Task: estimate the r²SCAN result for Sr3Hf2O7 [No. 68].
Answer: unit cell volume 698.4 Å³ and number of atoms in the cell 48

Task: estimate the r2SCAN+U+rVV10 result for CuMnO2 [No. 12].
Answer: unit cell volume (8 atoms) 91.52 Å³

Q: What does rVV10 give for ordered MoS0.25Se1.75 [No. 6]?
A: The unit cell volume is 251.9 Å³ and the number of atoms in the cell is 12.

Q: What does HSE06 give for NbTiGe2 [No. 10]?
A: The unit cell volume is 65.09 Å³, the number of atoms in the cell is 4 and the volume per atom is 16.27 Å³.

Q: What does HSE06 give for Ba2La4SO7 [No. 160]?
A: The unit cell volume (hexagonal axes, Z = 3) is 903.5 Å³ and the volume per atom is 21.51 Å³.

Q: What does GFN1-xTB (tight binding) give for AlGa5NP2As3 [Cm]?
A: The unit cell volume (Z = 2) is 505.1 Å³ and the volume per atom is 21.05 Å³.

Task: estimate the PBEsol result for K2WOF4 [No. 63].
Answer: unit cell volume (32 atoms) 536.3 Å³

Q: What does PET-MAD-S 1.6 (machine-learned potential) give for Sn2PbSi [P21/m]?
A: The unit cell volume is 262.0 Å³ and the number of formula units Z is 2.

Q: What does r²SCAN give for LaRuSi2 [No. 11]?
A: The unit cell volume is 153.0 Å³, the number of formula units Z is 2 and the volume per atom is 19.12 Å³.

Q: What does r2SCAN+U+rVV10 give for ZnCo(TeO3)Br2 [Pccn]?
A: The unit cell volume is 1281 Å³ and the number of formula units Z is 8.

Q: What does PBEsol give for Pt2AgGa [Fmmm]?
A: The unit cell volume (Z = 4) is 241.2 Å³.

Q: What does EAM (force field) give for FeNi [No. 59]?
A: The unit cell volume (4 atoms) is 45.08 Å³.